First-principles data

[DFT (r2SCAN)] ordered CaNbSn0.5Ge0.5 (Cmcm, No. 63), -1% uniaxial strain along [010]: d_max from Sn to its first coordination shell = 3.318 Å, mean transverse normal strain = 0.206 %